Simulation summary

Within LDA, SnZr₃Se₆Te₂ (P1, no. 1) is found to have a density of states within about 0.4 eV of the Fermi level of 0.294 states/eV per atom.
Within optPBE-vdW, Sn₂Ga₂Au₅ (P-1, no. 2) is found to have a density of states within about 0.4 eV of the Fermi level of 0.363 states/eV per atom.
Within v2-sregTM, PI₅ (P4/nmm, no. 129) (remark: doubtful) is found to have a density of states within about 0.4 eV of the Fermi level of 0.684 states/eV per atom.
Within AM05, ZnZrMg (P4/nmm, no. 129) is found to have a density of states within about 0.4 eV of the Fermi level of 0.588 states/eV per atom.
Within rev-vdW-DF2, RhLa₄ (I4₁/amd, no. 141) is found to have a density of states within about 0.4 eV of the Fermi level of 1.179 states/eV per atom.
Au₃Pd₄V (Fmmm, no. 69) ((001) biaxial strain, ε = -2%) was studied in r²SCAN (remark: doubtful: the cells may be in different spin or electronic states, so their differences needn't come from the stated change), where its density of states within about 0.4 eV of the Fermi level equals 0.716 states/eV per atom, its largest spin moment on one atom equals 1.941 μB, its energy relative to the unstrained cell equals 3.193 meV/atom and its mean in-plane stress, positive in tension equals -2.618 GPa.
Within vdW-DF3-opt2, AgBiTe2 (P4/mmm) is found to have a density of states within about 0.4 eV of the Fermi level of 0.460 states/eV per atom.
Within r²SCAN, InNi₈Ca₃ (R3m, no. 160) (at 10 GPa) is found to have a density of states within about 0.4 eV of the Fermi level of 0.720 states/eV per atom.